Simulation summary

Ir₂Rh₄Al₃Ga₃ (#47), +2.4% strain applied along the [100] axis by DFT-PBEsol -> volume 13.4 Å³/atom
Tc₃Ru (#194) by DFT-r2SCAN -> absorption of a small sphere in water (400 to 700 nm) 6.4 μm²/μm³, absorption of a small sphere in water (700 to 1350 nm) 3.3 μm²/μm³
CaRuSb (P4/nmm) by DFT-r2SCAN -> states at the Fermi level 0.64 per eV per atom
TaNb₂Rh₅ (#55) by DFT-r2SCAN -> states at Fermi level with spin-orbit coupling 0.81 per eV per atom, cohesive energy with spin-orbit coupling 6.32 eV/atom
Mg₁₆Al₁₂Si (#8) by DFT-r2SCAN -> resistivity times mean free path along worst axis 23.4 ×10⁻¹⁶ Ω m²
a-Al₀.₇Zr₀.₃O₁.₂N₀.₃ in contact with 4H-SiC by r2SCAN with hybrid band edges (remark: a learned potential made the glass) -> hole barrier 1.445 eV
Li₂ScPaTe₄ (#10) by r2SCAN+rVV10 -> electrons per atom (filled shells, Sc 3d) 1.7, band centre from the Fermi level (filled shells, Sc 3d) -2.85 eV, electrons per atom (filled shells, Pa 6d) 2.7, electrons per atom (filled shells, Pa 5f) 1.9, band centre from the Fermi level (filled shells, Pa 5f) -0.98 eV, electrons per atom (filled shells, Te 5s) 1.7
InP, Cd_In-Cd_In by DFT-HSE06 (remark: the host may rearrange around Cd_In–Cd_In(+1)) -> binding energy (positive if they attract) (Cd_In(-1) + Cd_In(-1) + 3 h⁺ → Cd_In–Cd_In(+1)) 0.12 eV
NbNiP (#62) by DFT-r2SCAN -> states at the Fermi level per eV per atom of its element (Nb 4d) 0.27, states at the Fermi level per eV per atom of its element (Ni 3d) 0.16, states at the Fermi level per eV per atom of its element (P 3p) 0.047
Ta₃W (#123), neutral point defect v_Ta (next to 4 Ta and 4 W), 32-site supercell by MS1 (remark: doubtful: the average over energy may be far from the value at the Fermi level itself, and can even change the other way) -> density of states within about 0.4 eV of the Fermi level 0.983 states/eV per atom
BaInF₅ (#19) by DFT-r2SCAN -> volume 14.2 Å³/atom
Ag₃Au₄In₂ (#12) by DFT-r2SCAN -> resistivity times mean free path along worst axis 11.3 ×10⁻¹⁶ Ω m²
amorphous Zr36Hf35Al29 oxide by r2SCAN+rVV10 (remark: a learned potential made the glass) -> Cahill-Pohl minimum thermal conductivity at 300 K 1.1 W/(m K), Cahill-Pohl minimum thermal conductivity at high temperature 1.2 W/(m K), longitudinal speed of sound 5.62 km/s, transverse speed of sound 2.93 km/s
vertical WTe₂/MoₓW₁₋ₓS₂ (x = 0.5) heterostructure of monolayers by HSE06 with r2SCAN's spin-orbit shift -> calculated lower sheet's gap 2.05 eV, calculated upper sheet's gap 1.14 eV
K₈At₅Br₃ (#166), point defect O_Br, in the growth regime where the defect forms most readily by r2SCAN+rVV10 with HSE06 band edges -> formation energy with Fermi level at valence band top (charge +1) 0.89 eV, formation energy with Fermi level at valence band top (charge 0) 1.70 eV, formation energy with Fermi level at valence band top (charge -1) 3.42 eV
MnRh4 (I4/m) by DFT-r2SCAN -> elastic constant (C11) 364 GPa, elastic constant (C12) 146 GPa, elastic constant (C13) 176 GPa, elastic constant (C33) 340 GPa, elastic constant (C44) 162 GPa, elastic constant (C66) 132 GPa
Fr₂NaGaF₆ (#166) by DFT-HSE06 -> calculated band gap 7.97 eV
Mg₂GeSe₄ (#62), point defect Se_Ge by r2SCAN with HSE06 band edges (remark: further charges may be stable) -> transition level above valence band (+1/0) 0.67 eV, transition level below conduction band (+1/0) 1.76 eV, transition level above valence band (0/-1) 1.69 eV, transition level below conduction band (0/-1) 0.74 eV, transition level above valence band (-1/-2) 1.99 eV, transition level below conduction band (-1/-2) 0.44 eV
Ga₂VCl₈ (#15) by r2SCAN+U+rVV10 -> mean Bader charge (Ga) 1.64 e, mean Bader charge (V) 1.45 e, mean Bader charge (Cl) -0.59 e
Ti₃Pd₄As₄ (#121) by DFT-r2SCAN -> electrons per atom (filled shells, Ti 3d) 2.8, band centre from the valence band top (filled shells, Ti 3d) -2.10 eV, electrons per atom (filled shells, Pd 4d) 9.1, band centre from the valence band top (filled shells, Pd 4d) -4.04 eV, electrons per atom (filled shells, As 4s) 1.6, band centre from the valence band top (filled shells, As 4s) -11.28 eV
RbSmO₂ (#166), T/K = 600 by DFT-r2SCAN -> lattice thermal conductivity within one 100 nm grain (a) 3.1 W/(m K), lattice thermal conductivity within one 100 nm grain (b) 3.1 W/(m K), lattice thermal conductivity within one 100 nm grain (c) 1.4 W/(m K)
Hf₂Ru (#123) by DFT-PBEsol -> density of states within about 0.4 eV of the Fermi level 0.723 states/eV per atom
RbHoSeS (#160) by r2SCAN+rVV10 shifted to the HSE06 gap (remark: 4f levels left out) -> onset of direct absorption at 1 per μm 3.67 eV, calculated onset above band gap 0.82 eV, onset of direct absorption at 10 per μm 3.78 eV, direct absorption at 589 nm 0.00 per μm, efficiency of an ideal solar cell 0.5 μm thick by direct absorption 0.5 %
Pr₂MoB₂O₉ (#2), point defect Hᵢ by r2SCAN with HSE06 band edges (remark: further charges may be stable) -> zero phonon line (hole capture at charge -1) 3.87 eV, relaxation energy (hole capture at charge -1) 3.03 eV